Simulation summary

Q: What does r²SCAN+rVV10 give for C17H15CdNO6 (space group C2/c)?
A: The avg. Bader charge (N) is -1.34 e, the avg. Bader charge (H) is 0.08 e, the avg. Bader charge (Cd) is 1.35 e, the avg. Bader charge (C) is 0.36 e and the avg. Bader charge (O) is -1.21 e.

Q: What does DFT-r2SCAN give for SrScPd2Al4 (space group Amm2)?
A: The avg. Bader charge (Sr) is 1.27 e, the avg. Bader charge (Sc) is 1.54 e, the avg. Bader charge (Pd) is -3.04 e and the avg. Bader charge (Al) is 0.81 e.

Q: What does r²SCAN+rVV10 give for orthorhombic KZr<sub>2</sub>Se<sub>6</sub> (space group Immm)?
A: The avg. Bader charge (K) is 0.81 e, the avg. Bader charge (Zr) is 1.98 e and the avg. Bader charge (Se) is -0.80 e.

Q: What does DFT-r2SCAN give for NaSr2IrO6 (space group P21/c)?
A: The avg. Bader charge (Na) is 0.87 e, the avg. Bader charge (Sr) is 1.64 e, the avg. Bader charge (Ir) is 2.42 e and the avg. Bader charge (O) is -1.10 e.

Q: What does DFT-r2SCAN give for V4InGeC2 (space group P-6m2)?
A: The avg. Bader charge (V) is 1.23 e, the avg. Bader charge (In) is -0.51 e, the avg. Bader charge (Ge) is -0.79 e and the avg. Bader charge (C) is -1.82 e.

Task: estimate the DFT-r2SCAN result for orthorhombic SrCaPd<sub>2</sub>Sn<sub>4</sub> (space group Amm2).
Answer: avg. Bader charge (Sr) 1.35 e, avg. Bader charge (Ca) 1.39 e, avg. Bader charge (Pd) -0.98 e and avg. Bader charge (Sn) -0.20 e

Q: What does DFT-r2SCAN give for Zr3AuN (space group Pm-3m)?
A: The avg. Bader charge (Zr) is 1.51 e, the avg. Bader charge (Au) is -2.43 e and the avg. Bader charge (N) is -2.09 e.

Task: estimate the DFT-r2SCAN result for monoclinic Sc<sub>2</sub>(TeO<sub>3</sub>)<sub>3</sub> (space group P2<sub>1</sub>/c).
Answer: avg. Bader charge (Sc) 2.16 e, avg. Bader charge (Te) 2.38 e and avg. Bader charge (O) -1.28 e

Q: What does DFT-r2SCAN give for Ti3CrGa2C2 (space group P3m1)?
A: The avg. Bader charge (Ti) is 1.51 e, the avg. Bader charge (Cr) is 1.00 e, the avg. Bader charge (Ga) is -0.83 e and the avg. Bader charge (C) is -1.93 e.

Q: What does DFT-r2SCAN give for cubic BaSrPdAg (space group F-43m)?
A: The avg. Bader charge (Ba) is 1.13 e, the avg. Bader charge (Sr) is 1.31 e, the avg. Bader charge (Pd) is -1.42 e and the avg. Bader charge (Ag) is -1.01 e.

Task: estimate the DFT-r2SCAN result for rhombohedral Li<sub>3</sub>Mg<sub>3</sub>In<sub>2</sub> (space group R3m).
Answer: avg. Bader charge (Li) 0.85 e, avg. Bader charge (Mg) 1.30 e and avg. Bader charge (In) -3.23 e

Q: What does DFT-r2SCAN give for rhombohedral Li<sub>4</sub>GaAl<sub>3</sub>O<sub>8</sub> (space group R-3m)?
A: The avg. Bader charge (Li) is 0.90 e, the avg. Bader charge (Ga) is 1.97 e, the avg. Bader charge (Al) is 2.58 e and the avg. Bader charge (O) is -1.66 e.

Q: What does r²SCAN+U give for monoclinic LiMnF<sub>4</sub> (space group P2<sub>1</sub>/c)?
A: The avg. Bader charge (Li) is 0.93 e, the avg. Bader charge (Mn) is 2.05 e and the avg. Bader charge (F) is -0.74 e.

Q: What does DFT-r2SCAN give for tetragonal CaMgAgSn<sub>2</sub> (space group I-4m2)?
A: The avg. Bader charge (Ca) is 1.43 e, the avg. Bader charge (Mg) is 1.52 e, the avg. Bader charge (Ag) is -0.57 e and the avg. Bader charge (Sn) is -1.19 e.

Task: estimate the DFT-r2SCAN result for Ca2Au4ZnGe3 (space group P-4m2).
Answer: avg. Bader charge (Ca) 1.47 e, avg. Bader charge (Au) -0.91 e, avg. Bader charge (Zn) 0.40 e and avg. Bader charge (Ge) 0.10 e

Q: What does DFT-r2SCAN give for tetragonal Pd<sub>9</sub>Au<sub>2</sub>Sn (space group P4/mmm)?
A: The avg. Bader charge (Pd) is -0.07 e, the avg. Bader charge (Au) is -0.17 e and the avg. Bader charge (Sn) is 0.93 e.

Q: What does DFT-r2SCAN give for orthorhombic LiCdPaS<sub>4</sub> (space group Imma)?
A: The avg. Bader charge (Li) is 0.90 e, the avg. Bader charge (Cd) is 1.02 e, the avg. Bader charge (Pa) is 2.38 e and the avg. Bader charge (S) is -1.07 e.

Task: estimate the DFT-r2SCAN result for orthorhombic Ni<sub>2</sub>Pt<sub>2</sub>Cu (space group Immm).
Answer: avg. Bader charge (Ni) 0.30 e, avg. Bader charge (Pt) -0.49 e and avg. Bader charge (Cu) 0.38 e

Task: estimate the DFT-r2SCAN result for VPd6Cu (space group P4/mmm).
Answer: avg. Bader charge (V) 1.32 e, avg. Bader charge (Pd) -0.26 e and avg. Bader charge (Cu) 0.27 e

Q: What does r²SCAN+rVV10 give for C7H17NO7S (space group P-1)?
A: The avg. Bader charge (C) is 0.36 e, the avg. Bader charge (H) is 0.25 e, the avg. Bader charge (O) is -1.29 e, the avg. Bader charge (N) is -1.12 e and the avg. Bader charge (S) is 3.33 e.

Q: What does r²SCAN+rVV10 give for C22H16Cd2N6O8 (space group P-1)?
A: The avg. Bader charge (Cd) is 1.38 e, the avg. Bader charge (C) is 0.62 e, the avg. Bader charge (O) is -1.25 e, the avg. Bader charge (N) is -1.28 e and the avg. Bader charge (H) is 0.08 e.

Task: estimate the DFT-r2SCAN result for Ag7ZnGa2Sn2 (space group Cmmm).
Answer: avg. Bader charge (Ag) -0.12 e, avg. Bader charge (Zn) 0.33 e, avg. Bader charge (Ga) 0.08 e and avg. Bader charge (Sn) 0.16 e

Task: estimate the DFT-r2SCAN result for YbNiAl (space group P-62m).
Answer: avg. Bader charge (Yb) 1.27 e, avg. Bader charge (Ni) -1.93 e and avg. Bader charge (Al) 0.66 e

Q: What does DFT-r2SCAN give for Mg7Rh2In2 (space group Immm)?
A: The avg. Bader charge (Mg) is 1.42 e, the avg. Bader charge (Rh) is -3.52 e and the avg. Bader charge (In) is -1.43 e.

Task: estimate the r²SCAN+rVV10 result for orthorhombic KGdMgSe<sub>3</sub> (space group Cmcm).
Answer: avg. Bader charge (K) 0.83 e, avg. Bader charge (Gd) 1.86 e, avg. Bader charge (Mg) 1.63 e and avg. Bader charge (Se) -1.44 e

Task: estimate the DFT-r2SCAN result for Mg6PdAg5 (space group P2/m).
Answer: avg. Bader charge (Mg) 1.56 e, avg. Bader charge (Pd) -1.99 e and avg. Bader charge (Ag) -1.47 e

Q: What does DFT-r2SCAN give for monoclinic Ba<sub>5</sub>In<sub>2</sub> (space group C2/c)?
A: The avg. Bader charge (Ba) is 0.90 e and the avg. Bader charge (In) is -2.14 e.

Task: estimate the DFT-r2SCAN result for BiBeF5 (space group C2/c).
Answer: avg. Bader charge (Bi) 2.33 e, avg. Bader charge (Be) 1.79 e and avg. Bader charge (F) -0.82 e

Task: estimate the DFT-r2SCAN result for rhombohedral La<sub>3</sub>Rh<sub>7</sub>Au<sub>2</sub> (space group R-3m).
Answer: avg. Bader charge (La) 1.52 e, avg. Bader charge (Rh) -0.50 e and avg. Bader charge (Au) -0.53 e

Q: What does r²SCAN+rVV10 give for monoclinic Rh<sub>2</sub>Bi<sub>5</sub> (space group C2/c)?
A: The avg. Bader charge (Rh) is -0.60 e and the avg. Bader charge (Bi) is 0.24 e.

Task: estimate the DFT-r2SCAN result for monoclinic Mn<sub>2</sub>Pd<sub>2</sub>Au<sub>5</sub> (space group Cc).
Answer: avg. Bader charge (Mn) 1.03 e, avg. Bader charge (Pd) -0.16 e and avg. Bader charge (Au) -0.35 e

Q: What does r²SCAN+rVV10 give for monoclinic Rb<sub>3</sub>Y<sub>2</sub>NpSe<sub>6</sub> (space group C2/m)?
A: The avg. Bader charge (Rb) is 0.79 e, the avg. Bader charge (Y) is 1.98 e, the avg. Bader charge (Np) is 1.81 e and the avg. Bader charge (Se) is -1.35 e.